{"compound": "rhombohedral Ga3In2As2Sb3", "space_group": "R3m, No. 160", "method": "DFT (PBEsol)", "atomic volume [A^3/atom]": 28.5}
{"compound": "rhombohedral NpSc3K3Te8", "space_group": "R-3m, No. 166", "method": "r2SCAN+rVV10", "magnitude of the Sc quadrupole coupling constant [MHz]": 2.05, "max. NQR freq. (Sc) [MHz]": 0.439}
{"compound": "SrMgNi4", "space_group": "F-43m", "method": "DFT (r2SCAN)", "magnetic moment per atom [Bohr magnetons per atom]": 0.24}
{"compound": "SiB2O5", "space_group": "P21", "method": "hybrid DFT (HSE06)", "heat of formation [eV per atom]": -2.58}
{"compound": "triclinic FeB12H12", "space_group": "P-1, No. 2", "method": "r2SCAN+rVV10", "magnetic moment per atom [Bohr magnetons per atom]": 0.00}
{"compound": "Fischer's salt (K3CoN6O12)", "method": "r2SCAN+U shifted to the HSE06 gap", "long-wavelength limit of the optical refractive index n∞": 1.77, "ε_inf": 3.14, "real part of the complex refractive index at 589 nm": 1.82, "Abbe value": 20, "direct absorption onset at α = 1 μm⁻¹ [eV]": 4.57, "calculated onset energy in excess of the band gap Eg [eV]": 0.02, "measured": "refractive index = 1.723"}
{"compound": "K2SrAcO4", "space_group": "P2/m", "method": "DFT (r2SCAN)", "number of electrons in occupied 3p states per K atom": 6.0, "normalized first moment of the occupied K 3p projected density of states about EF [eV]": -12.65, "number of electrons in occupied 6d states per Ac atom": 1.2, "normalized first moment of the occupied Ac 6d projected density of states about EF [eV]": -1.64, "number of electrons in occupied 5f states per Ac atom": 0.5, "normalized first moment of the occupied Ac 5f projected density of states about EF [eV]": -1.16}
{"compound": "rhombohedral CaSrO2", "space_group": "R-3m, No. 166", "system": "at 300 K", "method": "DFT (r2SCAN)", "lattice component of thermal conductivity (κl) [W/m-K]": 8.5, "lattice contribution to thermal conductivity in the isotopically pure limit [W/m-K]": 8.6, "lattice thermal conductivity including grain-boundary scattering (100 nm grains) [W/m-K]": 5.8, "lattice thermal diffusivity [mm²/s]": 3.7, "constant-volume heat capacity [MJ/(m³ K)]": 2.34, "heat-capacity-weighted relative anharmonic linewidth (% of phonon frequency)": 2.4}
{"compound": "low-temperature magnesium nickel hydride", "method": "DFT (r2SCAN)", "elastic constant C44 [GPa]": 42.7, "elastic constant C55 [GPa]": 44.4, "elastic constant C66 [GPa]": 34.5, "elastic constant C15 [GPa]": 8.7, "elastic constant C25 [GPa]": 4.3, "elastic constant C35 [GPa]": -7.8}
{"compound": "cubic SnIrNb", "space_group": "F-43m, No. 216", "system": "+1.6% biaxial strain in the (001) plane, other dimensions held", "method": "DFT (PBEsol)", "ΔE vs. the undeformed cell [meV/atom]": 11.61, "mean in-plane stress σ∥ (positive = tensile) [GPa]": 6.300}
{"compound": "SrCd2F6", "space_group": "P-31m", "method": "GW (G0W0@r2SCAN)", "calculated band gap Eg [eV]": 7.50}
{"compound": "K2PdAt4", "space_group": "P4/mmm", "method": "r2SCAN+rVV10 shifted to the HSE06 gap", "long-wavelength limit of the optical refractive index n∞": 2.17, "ε_inf": 4.71, "real part of the complex refractive index at 589 nm": 2.53, "birefringence Δn at long wavelengths": 0.478, "birefringence at a wavelength of 589 nm": 0.901, "direct absorption onset at α = 1 μm⁻¹ [eV]": 2.29}
{"compound": "3R-copper aluminum oxide", "system": "-2% uniaxial strain along [0001]", "method": "PET-OMat-S (machine-learned potential)", "orientation-averaged phonon thermal conductivity at 300 K [W/m-K]": 45.56, "lattice thermal conductivity perpendicular to the c axis at 300 K [W/m-K]": 39.96, "κL,c(300 K) [W/m-K]": 56.76, "mean κ_lat of the monoisotopic crystal at T = 300 K [W/m-K]": 46.20, "measured": "unstrained CuAlO2 (delafossite, R-3m): thermal conductivity = 3.5 W/(m K) (298 K, bulk material), thermal conductivity = 3.5 W/(m K) (298 K)"}
{"compound": "tetragonal NaRbF2", "space_group": "P4/nmm, No. 129", "method": "DFT (r2SCAN)", "heat of formation [eV per atom]": -2.87}
{"compound": "monoclinic In2Se3 (indium(III) selenide)", "space_group": "C2/m, No. 12", "method": "r2SCAN+rVV10", "elastic constant C44 [GPa]": 18.3, "elastic constant C55 [GPa]": 28.6, "elastic constant C66 [GPa]": 26.3, "elastic constant C15 [GPa]": -0.5, "elastic constant C25 [GPa]": 0.9, "elastic constant C35 [GPa]": -0.6}
{"compound": "trigonal Ga3Al3P4As2", "space_group": "P3m1, No. 156", "method": "DFT (LDA)", "electron effective mass m* [m_e]": 0.35}
{"compound": "AgGaS2(101)/CuGaSe2(101) stack", "method": "r2SCAN+rVV10", "interfacial work of separation [J/m²]": 1.31, "shortest interatomic distance across the interface [Å]": 2.27, "interfacial dipole shift [eV]": 0.25}
{"compound": "tetragonal ZrSc3", "space_group": "I4/mmm, No. 139", "method": "DFT (r2SCAN)", "atomic volume [A^3/atom]": 24.1}
{"compound": "orthorhombic ZnPtYLa", "space_group": "Amm2, No. 38", "method": "DFT (r2SCAN)", "average Bader volume per La atom [Å^3]": 24.0, "average Bader volume per Y atom [Å^3]": 17.7, "average Bader volume per Pt atom [Å^3]": 32.3, "average Bader volume per Zn atom [Å^3]": 24.1}
{"compound": "orthorhombic IrCuAgO4", "space_group": "Imma, No. 74", "method": "r2SCAN+U", "D(EF) [per eV per atom]": 0.34}
{"compound": "rhombohedral Ta2BSe2", "space_group": "R-3m, No. 166", "method": "rev-vdW-DF2", "density of states within about 0.2 eV of the Fermi energy [states/eV per atom]": 0.338}
{"compound": "MoC(10-11)/Ca2PI(0001) stack", "method": "r2SCAN+rVV10", "shortest interatomic distance across the interface [Å]": 2.87, "interface dipole potential step ΔV [eV]": 0.402}
{"compound": "rhombohedral YLiSe2", "space_group": "R-3m, No. 166", "method": "DFT (r2SCAN)", "mean phonon frequency ⟨ω⟩ for Li atoms [1/cm]": 177, "mean phonon frequency ⟨ω⟩ for Y atoms [1/cm]": 143, "mean phonon frequency ⟨ω⟩ for Se atoms [1/cm]": 133}
{"compound": "monoclinic Zn2SeO7Te", "space_group": "P21, No. 4", "method": "DFT (r2SCAN)", "largest thickness-shear coupling k² [%]": 6.4, "maximum e31,f of a clamped film [C/m2]": 0.47}